Simulation summary

CuPO3F (space group P-1) was studied in hybrid DFT (HSE06), where its computed bandgap equals 3.93 eV. Al4Ge2NiSc2 (space group I4/mmm, No. 139) was studied in WC, where its computed bandgap equals 0.00 eV. Within hybrid DFT (HSE06), C6H13O3P (space group P21/m) is found to have a computed bandgap of 7.40 eV. Within HISS, Au2MgMo (space group P4/mmm, No. 123) is found to have a computed bandgap of 0.00 eV. RhSe4Y5 (space group I4/mmm, No. 139) was studied in hybrid DFT (HSE06), where its computed bandgap equals 0.00 eV. AgPdZr2F11 (space group C2/m) was studied in GW (G0W0 from r2SCAN), where its computed bandgap equals 4.82 eV. AuNiV (space group I4mm, No. 107) was studied in DFT (r2SCAN), where its computed bandgap equals 0.00 eV. GaNi2S4 (space group Fd-3m, No. 227) was studied in HSEsol, where its computed bandgap equals 0.00 eV. As2Cs2Pd (space group Cmcm, No. 63) was studied in hybrid DFT (HSE06), where its computed bandgap equals 1.41 eV. O9Pb3TiZr2 (space group P3m1, No. 156) was studied in an optimally tuned hybrid with spin-orbit coupling, where its computed bandgap equals 3.91 eV. Within DFT (PBEsol), AgH4Li3S2Se2 (space group P1, No. 1) (1:1 superlattice) is found to have a computed bandgap of 2.32 eV. F4MnSr (space group I41/a, No. 88) was studied in r2SCAN+U, where its computed bandgap equals 4.68 eV.